Simulation summary

Task: estimate the r2SCAN meta-GGA result for Ga$_{2}$Si$_{2}$O$_{7}$ (space group P2$_{1}$/c, monoclinic).
Answer: static k value 8.1

Q: What does HSE06 hybrid DFT give for LuYO$_{2}$(O$_{2}$) (space group P3m1, trigonal)?
A: The static k value is 10.7.